Computed values

Compound  Symmetry  Method  Result
SrCoO3  C2221  r²SCAN+U  effective electron mass in the b direction 2.0 mₑ; electron effective mass me* along the a direction 2.2 mₑ; effective electron mass in the c direction 8.4 mₑ
strontium palladium oxide (SrPdO3)  P63mc  r2SCAN meta-GGA  ab-plane effective electron mass 3.7 mₑ; effective electron mass in the c direction 1.4 mₑ
potassium sodium tungsten sulfide (KNaWS4)  P21/m  r²SCAN+rVV10  effective electron mass in the b direction 0.57 mₑ; [10−1]-direction electron mass 1.2 mₑ; effective mass of electrons at an angle of 15° to [101] 2.1 mₑ
CuNiS4Sb  Imma  r2SCAN meta-GGA  effective electron mass in the c direction 0.38 mₑ; electron effective mass me* along the a direction 0.50 mₑ; effective electron mass in the b direction 0.74 mₑ
CmIO5  C2/c  r2SCAN meta-GGA  conduction-band effective mass along the bc-plane normal 0.35 mₑ; effective electron mass in the b direction 0.56 mₑ; effective electron mass in the c direction 0.84 mₑ
potassium nickel oxide (K2NiO2)  I4/mmm  r²SCAN+U  ab-plane effective electron mass 12 mₑ; effective electron mass in the c direction 34 mₑ
Cs2SrThSe4  P2/m  r²SCAN+rVV10  effective electron mass in the b direction 0.43 mₑ; [101]-direction electron mass 0.57 mₑ; effective mass of electrons at an angle of 6° to [10−1] 2.3 mₑ
BaFe2O4  Cmc21  r²SCAN+U  effective electron mass in the c direction 24 mₑ
Cl3K2N3O5Ru  P21/m  r2SCAN meta-GGA  effective electron mass in the c direction 6.6 mₑ; effective electron mass in the b direction 6.7 mₑ
zirconium palladium aluminum antimonide (Zr2Pd2AlSb)  I-42d  r2SCAN meta-GGA  ab-plane effective electron mass 0.62 mₑ; effective electron mass in the c direction 0.83 mₑ
C7H7LiO4  P21/c  r²SCAN+rVV10  effective electron mass in the b direction 2.4 mₑ; conduction-band effective mass at 9° from the a axis 3.7 mₑ; electron effective mass at 9° from the normal to the ab plane 16 mₑ
C5H4NBr3  C2/m  r²SCAN+rVV10  effective electron mass in the b direction 5.0 mₑ; effective electron mass at 9° to the a* axis 13 mₑ; electron effective mass along a direction 9° from [001] 25 mₑ
lithium niobium oxide (Li11Nb12O36)  P1  r2SCAN meta-GGA  effective mass of electrons at an angle of 6° to [1−10] 1.8 mₑ; effective mass of electrons at an angle of 2° to [110] 8.4 mₑ
C34CoO4  R-3m  r²SCAN+rVV10  ab-plane effective electron mass 3.5 mₑ; effective electron mass in the c direction 3.2 mₑ
B2Bi2CaO7  Pnma  r²SCAN+rVV10  electron effective mass me* along the a direction 0.30 mₑ; effective electron mass in the c direction 0.81 mₑ; effective electron mass in the b direction 1.7 mₑ
iron phosphate (FePO4)  Pna21  r²SCAN+U  effective electron mass in the b direction 26 mₑ; electron effective mass me* along the a direction 31 mₑ
palladium vanadium sulfide (Pd3V2S8)  P-3m1  r²SCAN+rVV10  ab-plane effective electron mass 1.3 mₑ; effective electron mass in the c direction 0.70 mₑ
LaThN2I  P21/m  r²SCAN+rVV10  electron effective mass at 10° from the normal to the ab plane 0.75 mₑ; effective electron mass in the b direction 0.80 mₑ; conduction-band effective mass at 10° from the a axis 1.1 mₑ
α-C2SH (Ca2H2O5Si)  -  r2SCAN meta-GGA  electron effective mass me* along the a direction 0.47 mₑ; effective electron mass in the c direction 0.49 mₑ; effective electron mass in the b direction 0.51 mₑ
thallium zinc plutonium oxide (Tl2ZnPu3O12)  C2/m  r2SCAN meta-GGA  effective electron mass in the b direction 3.3 mₑ; electron effective mass at 10° from the normal to the ab plane 29 mₑ
F6MgO2V2  P1  r²SCAN+U  electron effective mass me* along the a direction 1.2 mₑ
C4H3NO4S4  P21/c  r²SCAN+rVV10  electron effective mass me* along the a direction 1.1 mₑ; effective electron mass along c* 13 mₑ
lithium thulium indium chloride (LiTmIn2Cl6)  P21/c  r²SCAN+rVV10  electron effective mass me* along the a direction 0.56 mₑ; effective electron mass in the b direction 0.58 mₑ; effective electron mass along c* 0.92 mₑ
C22H26Br2N2O2  P-1  r²SCAN+rVV10  effective electron mass at 18° to the b* axis 2.6 mₑ; effective mass of electrons at an angle of 12° to [10−1] 6.1 mₑ